When Sr5Au2Ga (No. 140) is calculated with r2SCAN, the shear modulus of elasticity is 12.5 GPa, the modulus of elasticity in tension is 32.8 GPa, the Poisson ratio is 0.31, the crystal density is 5.50 g/cm^3, the bulk modulus is 29.2 GPa and the universal anisotropy factor A_U is 0.18.

We ran PBEsol on Hf2Zr2N3 (No. 12) and found that its shear modulus of elasticity is 119 GPa and its modulus of elasticity in tension is 302 GPa.

We ran r²SCAN+rVV10 on ScHf2Sb (No. 82) and found that its shear modulus of elasticity is 53 GPa and its modulus of elasticity in tension is 136 GPa.

When BaLa4Ti4O15 (No. 147) is calculated with r2SCAN, the shear modulus of elasticity is 69 GPa and the modulus of elasticity in tension is 179 GPa.